Calculated properties

| Crystal | Space group | Method | Result |
|---|---|---|---|
| Mg4ZnSTe3Se | P1 | r²SCAN | unit cell volume 287.1 Å³; number of atoms in the cell 10 |
| Ni4Cu3 | I4/mmm | EAM (force field) | conventional cell volume (Z = 2) 159.8 Å³; volume per atom 11.42 Å³ |
| PbSi5C3Ge3 | P3m1 | rSCAN | volume of the unit cell 192.2 Å³; number of atoms in the cell 12 |
| In2AlP2Sb | P-3m1 | HSE | volume of the unit cell 127.9 Å³; number of formula units Z 1 |
| Rb2CaHgBr6 | P21/c | r2SCAN+rVV10 | volume of the unit cell (Z = 2) 664.2 Å³; volume per atom 33.21 Å³ |
| Mg2Ni2In | Immm | r²SCAN | volume of the conventional unit cell (Z = 2) 164.0 Å³ |
| U3Co2Ge7 | Cmmm | r²SCAN | unit-cell volume 435.8 Å³; number of atoms in the cell 24 |
| Hf2S3Se | C2/m | r2SCAN+D3(BJ) | volume of the conventional unit cell (24 atoms) 568.7 Å³ |
| K2PdF3Cl | Amm2 | r²SCAN | conventional cell volume (14 atoms) 275.2 Å³; volume per atom 19.65 Å³ |
| V2Mo4FeNi6 | R-3m | GGA-PBE | volume of the conventional unit cell (hexagonal axes) 493.0 Å³; number of atoms in the cell 39; volume per atom 12.64 Å³ |
| Ta3MoS6 | P6322 | r2SCAN+D4 | unit cell volume 351.2 Å³; number of formula units Z 2 |
| CsAlTe2 | C2/c | PET-MAD-S 1.6 (machine-learned potential) | unit cell volume 667.3 Å³; number of atoms in the cell 16; volume per atom 41.70 Å³ |
| Mg2Sb | P-3m1 | r2SCAN+rVV10 | volume of the conventional unit cell (Z = 2) 178.1 Å³; volume per atom 29.69 Å³ |
| Cd2Sn2AsP3 | Cm | r²SCAN | volume of the unit cell 842.8 Å³; number of formula units Z 4 |
| InAsSe | C2/m | optB86b-vdW | unit cell volume (12 atoms) 313.0 Å³; volume per atom 26.08 Å³ |
| CsBrO3 | R3m | r²SCAN | unit cell volume (hexagonal axes, 15 atoms) 302.4 Å³ |